formula	symmetry	system	theory	remark	result
a-O0.6667Zr0.3333	-	interstitial C, site-averaged, E_F at VBM, referenced to graphite	DFT (r2SCAN)	the same calculation in HSE06 failed its lab check; a learned potential made the glass	defect formation energy (q = -2) 10.01 eV; defect formation energy (q = -3) 13.80 eV; defect formation energy (q = -4) 16.43 eV
Hf2TiN3	P-3m1, No. 164	double counting: following, bands: r2scan, kelvin: 600	r²SCAN+DMFT at 600 K	-	proportion of states on the magnetic ions at the poorer edge of the DMFT band gap, defined as 0 if the gap is absent or set by a broad band 0.00 %
La3CuSiS7	P6_3, No. 173	S vacancy, 6c (0.12, 0.59, 0.28)	r²SCAN with HSE06 band edges	further charges may be stable	(2+/0) thermodynamic transition level above the valence band edge 1.31 eV; (2+/0) thermodynamic transition level below the conduction band edge 1.36 eV
Ba3CaMgSi2N6	P-1	-	DFT (r2SCAN)	-	volume 16.7 Å^3/atom
RbWO(P2O7)	P2_1/c, No. 14	-	r²SCAN+U	-	avg. on-site spring constant k of Rb 35 N/m; avg. on-site spring constant k of W 695 N/m; avg. on-site spring constant k of P 1026 N/m; avg. on-site spring constant k of O 368 N/m
Cu6TaNbSe8	F-43m, No. 216	-	DFT (r2SCAN)	-	phonon cutoff frequency 321 1/cm; highest long-wavelength LO phonon frequency ω_LO 321 1/cm; first moment of the normalized phonon density of states 155 1/cm; Θ_D from the first moment of the phonon DOS 298 K; largest gap in the vibrational density of states (VDOS) 57 1/cm; zero-point vibrational energy (ZPVE) 28.9 meV per atom
(110) Ga(NO2)(NO3)4 surface	I-4, No. 82	-	r²SCAN+rVV10	perhaps lowered by a distortion	surface formation energy 0.23 J m-2
TlCu3S2	C2/m, No. 12	-	hybrid DFT (HSE06)	-	calculated minimum direct band gap 1.32 eV
TiNi6Zn	P4/mmm, No. 123	-	r²SCAN, harmonic	-	phonon cutoff frequency from r2SCAN 298 1/cm; minimum r2SCAN phonon frequency at cell-doubling zone-boundary points (negative if imaginary) 81 1/cm; first phonon band gap edge ratio from r2SCAN (upper/lower, 1 when there is no gap) 1; volumetric heat capacity at 298 K in the harmonic approximation (r2SCAN) 3.402 MJ/(m³·K)
Sr2Hf3O8	C2/m, No. 12	Hf interstitial	r²SCAN with HSE06 band edges	-	(4+/3+) thermodynamic transition level above the valence band edge 4.11 eV; (4+/3+) thermodynamic transition level below the conduction band edge 1.85 eV; (+/0) thermodynamic transition level above the valence band edge 5.11 eV; donor ionization energy (+/0) 0.84 eV; acceptor ionization energy (0/−) 5.14 eV; (0/−) thermodynamic transition level below the conduction band edge 0.81 eV
Hf4C2SeS	P-6m2, No. 187	-	DFT (r2SCAN)	-	G-modulus 125 GPa; Young's modulus of elasticity 304 GPa; Poisson's coefficient ν 0.21; density 11.5 g/cm^3; bulk modulus −V(∂P/∂V) 175 GPa; universal elastic anisotropy index 0.06
P63/m Nb3S4(10-10) on Pm-3m SrZrO3(110)	-	-	r²SCAN+rVV10 with HSE06 band edges	this method failed a lab check: a barrier's change between two metals on one substrate	n-type barrier height 1.08 eV; p-type barrier height 3.77 eV